Simulation summary

RhPSe (#198), calculated at 600 K | r²SCAN | upper cut-off frequency enclosing 50% of the integrated spectral thermal conductivity κ(ω) for 100 nm grains 107 1/cm | upper cut-off frequency enclosing 90% of the integrated spectral thermal conductivity κ(ω) for 100 nm grains 171 1/cm
BaFe2(PO4)2 (P1), at 600 K | r²SCAN+U | upper cut-off frequency enclosing 50% of the integrated spectral thermal conductivity κ(ω) for 100 nm grains 79 1/cm | upper cut-off frequency enclosing 90% of the integrated spectral thermal conductivity κ(ω) for 100 nm grains 510 1/cm
β-Y$_{2}$NCl$_{3}$ (#12), calculated at 300 K | r²SCAN | upper cut-off frequency enclosing 50% of the integrated spectral thermal conductivity κ(ω) for 100 nm grains 68 1/cm | upper cut-off frequency enclosing 90% of the integrated spectral thermal conductivity κ(ω) for 100 nm grains 184 1/cm
CsCeCuS$_{3}$ (#63), calculated at 300 K | r²SCAN+rVV10 | upper cut-off frequency enclosing 50% of the integrated spectral thermal conductivity κ(ω) for 100 nm grains 59 1/cm | upper cut-off frequency enclosing 90% of the integrated spectral thermal conductivity κ(ω) for 100 nm grains 143 1/cm
ordered Mg$_{0.5}$Cd$_{0.5}$Se (#26), calculated at 300 K | r²SCAN+rVV10 | upper cut-off frequency enclosing 50% of the integrated spectral thermal conductivity κ(ω) for 100 nm grains 46 1/cm | upper cut-off frequency enclosing 90% of the integrated spectral thermal conductivity κ(ω) for 100 nm grains 110 1/cm
Ba$_{2}$ScHO$_{3}$ (#107), calculated at 600 K | r²SCAN | upper cut-off frequency enclosing 50% of the integrated spectral thermal conductivity κ(ω) for 100 nm grains 60 1/cm | upper cut-off frequency enclosing 90% of the integrated spectral thermal conductivity κ(ω) for 100 nm grains 350 1/cm
ordered BaSe$_{0.75}$S$_{0.25}$ (#166), calculated at 300 K | r²SCAN+rVV10 | upper cut-off frequency enclosing 50% of the integrated spectral thermal conductivity κ(ω) for 100 nm grains 60 1/cm | upper cut-off frequency enclosing 90% of the integrated spectral thermal conductivity κ(ω) for 100 nm grains 97 1/cm
Zn$_{3}$Sn$_{2}$O$_{7}$ (#36), calculated at 300 K | r²SCAN | upper cut-off frequency enclosing 50% of the integrated spectral thermal conductivity κ(ω) for 100 nm grains 72 1/cm | upper cut-off frequency enclosing 90% of the integrated spectral thermal conductivity κ(ω) for 100 nm grains 223 1/cm
SrRuOsO$_{6}$ (#149), calculated at 600 K | r²SCAN | upper cut-off frequency enclosing 50% of the integrated spectral thermal conductivity κ(ω) for 100 nm grains 67 1/cm | upper cut-off frequency enclosing 90% of the integrated spectral thermal conductivity κ(ω) for 100 nm grains 210 1/cm
Sc$_{3}$CrO$_{6}$ (#148), calculated at 600 K | r²SCAN+U | upper cut-off frequency enclosing 50% of the integrated spectral thermal conductivity κ(ω) for 100 nm grains 121 1/cm | upper cut-off frequency enclosing 90% of the integrated spectral thermal conductivity κ(ω) for 100 nm grains 272 1/cm
BaTiSi$_{3}$O$_{9}$ (#188), calculated at 300 K | r²SCAN | upper cut-off frequency enclosing 50% of the integrated spectral thermal conductivity κ(ω) for 100 nm grains 116 1/cm | upper cut-off frequency enclosing 90% of the integrated spectral thermal conductivity κ(ω) for 100 nm grains 362 1/cm
Ba$_{2}$ScInS$_{5}$ (#36), calculated at 600 K | r²SCAN+rVV10 | upper cut-off frequency enclosing 50% of the integrated spectral thermal conductivity κ(ω) for 100 nm grains 46 1/cm | upper cut-off frequency enclosing 90% of the integrated spectral thermal conductivity κ(ω) for 100 nm grains 131 1/cm
lanthanum tetraphosphate (#15), calculated at 300 K | r²SCAN | upper cut-off frequency enclosing 50% of the integrated spectral thermal conductivity κ(ω) for 100 nm grains 51 1/cm
Ga$_{2}$Se$_{5}$ (#87), calculated at 600 K | r²SCAN+rVV10 | upper cut-off frequency enclosing 50% of the integrated spectral thermal conductivity κ(ω) for 100 nm grains 49 1/cm | upper cut-off frequency enclosing 90% of the integrated spectral thermal conductivity κ(ω) for 100 nm grains 130 1/cm
Ag$_{3}$NSeO$_{3}$ (#161), calculated at 300 K | r²SCAN | upper cut-off frequency enclosing 50% of the integrated spectral thermal conductivity κ(ω) for 100 nm grains 39 1/cm | upper cut-off frequency enclosing 90% of the integrated spectral thermal conductivity κ(ω) for 100 nm grains 209 1/cm
rubidium nickel chloride (#194), calculated at 300 K | r²SCAN+U | upper cut-off frequency enclosing 50% of the integrated spectral thermal conductivity κ(ω) for 100 nm grains 100 1/cm | upper cut-off frequency enclosing 90% of the integrated spectral thermal conductivity κ(ω) for 100 nm grains 199 1/cm
ZnMnSnO$_{4}$ (#91), calculated at 600 K | r²SCAN+U | upper cut-off frequency enclosing 50% of the integrated spectral thermal conductivity κ(ω) for 100 nm grains 55 1/cm | upper cut-off frequency enclosing 90% of the integrated spectral thermal conductivity κ(ω) for 100 nm grains 142 1/cm
magnesium tantalate (#60), calculated at 600 K | r²SCAN | upper cut-off frequency enclosing 50% of the integrated spectral thermal conductivity κ(ω) for 100 nm grains 70 1/cm | upper cut-off frequency enclosing 90% of the integrated spectral thermal conductivity κ(ω) for 100 nm grains 300 1/cm
Ga$_{2}$CrVO$_{6}$ (#146), calculated at 600 K | r²SCAN+U | upper cut-off frequency enclosing 50% of the integrated spectral thermal conductivity κ(ω) for 100 nm grains 105 1/cm | upper cut-off frequency enclosing 90% of the integrated spectral thermal conductivity κ(ω) for 100 nm grains 304 1/cm
LiLa$_{2}$TaO$_{6}$ (#14), calculated at 300 K | r²SCAN | upper cut-off frequency enclosing 50% of the integrated spectral thermal conductivity κ(ω) for 100 nm grains 55 1/cm | upper cut-off frequency enclosing 90% of the integrated spectral thermal conductivity κ(ω) for 100 nm grains 297 1/cm
PtGeSeS2 (C2/m), at 600 K | r²SCAN+rVV10 | upper cut-off frequency enclosing 50% of the integrated spectral thermal conductivity κ(ω) for 100 nm grains 64 1/cm | upper cut-off frequency enclosing 90% of the integrated spectral thermal conductivity κ(ω) for 100 nm grains 132 1/cm
SrCoN$_{3}$ (#12), calculated at 300 K | r²SCAN | upper cut-off frequency enclosing 50% of the integrated spectral thermal conductivity κ(ω) for 100 nm grains 49 1/cm | upper cut-off frequency enclosing 90% of the integrated spectral thermal conductivity κ(ω) for 100 nm grains 125 1/cm
Sc$_{2}$Ti$_{2}$O$_{7}$ (#12), calculated at 300 K | r²SCAN | upper cut-off frequency enclosing 50% of the integrated spectral thermal conductivity κ(ω) for 100 nm grains 94 1/cm | upper cut-off frequency enclosing 90% of the integrated spectral thermal conductivity κ(ω) for 100 nm grains 347 1/cm
RuLaCa₂O₆ (Pc, No. 7), absolute temperature 300 K | r²SCAN | upper cut-off frequency enclosing 50% of the integrated spectral thermal conductivity κ(ω) for 100 nm grains 57 1/cm | upper cut-off frequency enclosing 90% of the integrated spectral thermal conductivity κ(ω) for 100 nm grains 267 1/cm